Computed values

r2SCAN predicts that Th₂SnPo (R-3m, No. 166) has an E_f of -0.8 eV atom⁻¹.
PBEsol gives antifluorite Na₂Te a shear modulus (VRH average) of 11.33 GPa, a polycrystalline Young's modulus (Hill) of 28.64 GPa, an elastic stiffness coefficient c11 of 34.28 GPa, an elastic stiffness coefficient c12 of 13.18 GPa, an elastic stiffness coefficient c44 of 11.89 GPa and an ω_max(Γ) of the simulation cell of 200.4 cm^-1.